Simulation summary

rhombohedral NdBa$_2$SbO$_6$ (space group R$\bar{3}$) (for T = 300 K) was studied in r2SCAN, where its cubic forces at classical thermal displacements percent of harmonic equals 14, its four phonon percent of heat carrying phonons scattering equals 26 and its tunnelling percent of conductivity equals 26.
Within r2SCAN, Pd8Mn (space group I4/mmm) (spins alternating (110) planes) is found to have a density of states within about 0.4 eV of the Fermi level of 1.090 states/eV per atom and a largest spin moment on one atom of 4.126 μB.
Within r2SCAN on a learned potential's paths, sulfur diffusing interstitially in hexagonal Hf$_2$S (dihafnium sulfide) (space group P6$_3$/mmc) (path: the easiest) is found to have a migration barrier of 2.08 eV.
hexagonal Zn$_4$NiLu (space group P$\bar{6}$m2) was studied in r2SCAN, where its wavelength (dip in reflectance) equals 410 nm and its reflectance (dip in reflectance) equals 46 %.
Within r2SCAN, tetragonal Ag$_4$SbS$_5$ (space group I4/m) is found to have a band centre from the Fermi level (filled shells, S 3p) of -3.36 eV.
Cu5SeS2 (space group I4/mmm) was studied in r2SCAN+rVV10, where its plasma frequency equals 2.95 eV, its rms Fermi velocity equals 3.33 ×10⁵ m/s, its resistivity times mean free path equals 19.9 ×10⁻¹⁶ Ω m², its lowest plasma frequency equals 1.44 eV, its highest plasma frequency equals 3.47 eV and its resistivity times mean free path along best axis equals 15.0 ×10⁻¹⁶ Ω m².
Interstitial scandium in cubic Sc$_3$YO$_6$ (space group Ia$\bar{3}$) was studied in DD-RSH-CAM, where its zero phonon line (hole capture at charge +2) equals 5.43 eV, its relaxation energy (hole capture at charge +2) equals 0.85 eV, its mean phonon energy (hole capture at charge +2) equals 73 meV, its lower bound on the Huang Rhys factor (hole capture at charge +2) equals 11.7, its classical barrier to nonradiative capture (hole capture at charge +2) equals 6.20 eV and its emission peak if radiative (hole capture at charge +2) equals 4.58 eV.
K3Sr2USe6 (space group C2/m) was studied in r2SCAN+rVV10 shifted to the HSE06 gap, where its refractive index at 589 nm (perpendicular to the ab plane) equals 2.29, its refractive index at 589 nm (along b) equals 2.40 and its refractive index at 589 nm (along a) equals 2.40.
tetragonal Ga$_2$IrRhBa (space group I$\bar{4}$m2) was studied in PET-OMat-S (machine-learned potential), where its volume equals 21.4 Å³/atom.
Within optPBE-vdW, antimony replacing nitrogen (site 5 of 5) in rhombohedral ordered In$_{0.8}$Ga$_{0.2}$N (space group R3m) (site fraction 1/15) is found to have a calculated gap between filled and empty levels of 0.000 eV.
Within r2SCAN, CuZrF6 (space group I4/mmm) is found to have an effective density of valence states at 300 K of 3.7e+20 per cm³, a distance to the next valence band of its spin of 1.11 eV and a distance to the valence top of the other spin of 0.84 eV.
triclinic Fe$_{10}$O$_{11}$ (space group P$\bar{1}$) was studied in r2SCAN+U, where its rms displacement along one axis at 298 K (Fe) equals 0.073 Å and its rms displacement along one axis at 298 K (O) equals 0.077 Å.
Within r2SCAN, monoclinic Ag$_2$VO$_2$(PO$_4$) (silver vanadium phosphorus oxide) (space group C2/m) is found to have a hydrostatic bulk modulus of 69.3 GPa.
monoclinic Ga$_3$Nb$_4$Ta$_2$C$_3$ (space group C2/c) was studied in r2SCAN, where its resistivity times mean free path along worst axis equals 32.5 ×10⁻¹⁶ Ω m².
KMgPuBr6 (space group P-31c) was studied in r2SCAN+U, where its mean Bader basin volume (K) equals 23.2 Å³, its mean Bader basin volume (Mg) equals 6.0 Å³, its mean Bader basin volume (Pu) equals 21.7 Å³ and its mean Bader basin volume (Br) equals 43.1 Å³.
Within PBEsol, monoclinic GaHg$_2$CuTe$_3$S (space group Cm) (+1.2% equibiaxial strain in (001)) (remark: without LO-TO splitting) is found to have a highest zone-center phonon of 282 cm-1.